Computed values

Sr2CdWO6 [Pmmn] by PET-OMat-S (machine-learned potential) -> unit cell volume (20 atoms) 293.3 Å³, volume per atom 14.67 Å³
orthorhombic AuGaSSe [I212121, no. 24] by LDA -> unit cell volume 352.1 Å³, number of atoms in the cell 16, volume per atom 22.01 Å³
tetragonal MgPd2 [I4/mmm, no. 139] by r2SCAN -> cell volume 91.74 Å³, number of formula units Z 2
Li4AlTaO6 [Amm2] by SevenNet-0 (machine-learned potential) -> volume of the unit cell (Z = 2) 262.0 Å³, volume per atom 10.92 Å³
tetragonal Mg4AgGa5 [P4/mmm, no. 123] by r2SCAN -> volume of the unit cell (10 atoms) 180.5 Å³
Ba4TiTe2O12 [R-3m] by r2SCAN -> volume of the conventional unit cell (hexagonal axes) 909.1 Å³, number of formula units Z 3
monoclinic La2RuZn2 [C2/m, no. 12] by r2SCAN -> volume of the conventional unit cell (Z = 4) 472.4 Å³, volume per atom 23.62 Å³
Mg2Ge2SbPAs2 [P1] by PBEsol -> conventional cell volume 404.8 Å³, number of formula units Z 2
hexagonal LaCo2Ga [P63/mmc, no. 194] by PBEsol -> unit cell volume 142.4 Å³, number of formula units Z 2, volume per atom 17.79 Å³
orthorhombic BaEuCu2Ga4 [Amm2, no. 38] by PBEsol -> unit-cell volume 329.6 Å³, number of formula units Z 2
Heusler Cu2TiIn [Fm-3m, no. 225] by r2SCAN -> unit-cell volume (16 atoms) 238.1 Å³
tetragonal CdIn2S4 [I-42m, no. 121] by r2SCAN+SOC -> unit cell volume 363.3 Å³, number of formula units Z 2
monoclinic In3GaTeSeS2 [Pm, no. 6] by LDA (remark: doubtful: it relaxed to a cell whose proportions differ from the given one's by over 8%) -> cell volume V 192.6 Å³, number of formula units Z 1
Mg2PtSi [P63/mmc] by HSE06+D3 -> unit cell volume 127.4 Å³, number of atoms in the cell 8
ZnN4H8Cl2 [C2/m] by r2SCAN+rVV10 -> unit-cell volume (30 atoms) 275.1 Å³
hexagonal Sc2Hf3O3 [P63/mmc, no. 194] by r2SCAN -> unit cell volume (Z = 2) 225.3 Å³
monoclinic C4H12Ag2N4O8Pt [P21/c, no. 14] by r2SCAN+D3(BJ) -> unit-cell volume (62 atoms) 618.1 Å³
orthorhombic CdPuO4 [Cmmm, no. 65] by r2SCAN -> unit cell volume 167.5 Å³, number of atoms in the cell 12, volume per atom 13.96 Å³
trigonal ordered AgGa0.5Al0.5O2 [P-3m1, no. 164] by PBE -> conventional cell volume 95.47 Å³, number of atoms in the cell 8
monoclinic NbCo3P2 [P21/m, no. 11] by r2SCAN+rVV10 -> conventional cell volume (24 atoms) 278.2 Å³, volume per atom 11.59 Å³
trigonal InB3N2As2 [P3m1, no. 156] by GFN1-xTB (tight binding) -> unit cell volume (8 atoms) 99.72 Å³
CsNa2SbO4 [I-42m] by r2SCAN+D3(BJ) -> unit-cell volume (Z = 2) 284.8 Å³
hexagonal BaHOBr [P63mc, no. 186] by LDA -> volume of the conventional unit cell (Z = 2) 175.9 Å³
orthorhombic Hf2PbSiO8 [Cmm2, no. 35] by BEEF-vdW -> conventional cell volume 286.6 Å³, number of formula units Z 2
tetragonal ordered Ge0.75Sn0.25 [P-4m2, no. 115] by PBEsol -> unit cell volume (4 atoms) 102.7 Å³
tetragonal Li2CdGeS4 [I-42m, no. 121] by vdW-DF3-opt2 -> cell volume 335.2 Å³, number of atoms in the cell 16
rock salt RbCl by RPBE -> unit cell volume (Z = 4) 329.9 Å³
PbCl2 [P4/nmm] by HSE06+D3 -> unit-cell volume 152.4 Å³, number of formula units Z 2
triclinic Fe2OF3 [P-1, no. 2] by r2SCAN+U -> unit cell volume 138.2 Å³, number of atoms in the cell 12
InAl3Sb4 [Pmm2] by vdW-DF2 -> unit-cell volume 271.1 Å³, number of formula units Z 1
trigonal Si3GeSn2 [P3m1, no. 156] by LDA -> unit cell volume 144.6 Å³, number of atoms in the cell 6
lonsdaleite Si by PET-OMAD-S (machine-learned potential) -> unit cell volume 80.13 Å³, number of atoms in the cell 4